First-principles data

- Sr2Ge3O8 (C2/m), O-site N (NO), site 4i at 0.09 0 0.4, in the growth that favours it most: r²SCAN with HSE06 band edges E_f(q = +1, E_F = E_VBM) 2.57 eV, E_f(q = 0, E_F = E_VBM) 3.15 eV, E_f(q = -1, E_F = E_VBM) 5.21 eV